Calculated properties

[r2SCAN+rVV10] MnPd2O6 (space group P-31m): vibrational contribution to the entropy at 50 K = 7.2 J/(mol K), vibrational contribution to the entropy at 100 K = 26.1 J/(mol K), vibrational contribution to the entropy at 200 K = 76.5 J/(mol K), vibrational contribution to the entropy at 298 K = 130.5 J/(mol K), vibrational contribution to the entropy at 600 K = 259.2 J/(mol K), vibrational contribution to the entropy at 1000 K = 367.2 J/(mol K)